First-principles data

SrS₂O₆ [No. 146], sheet, 3 ML by rVV10 => cleaving energy 0.1 J/m2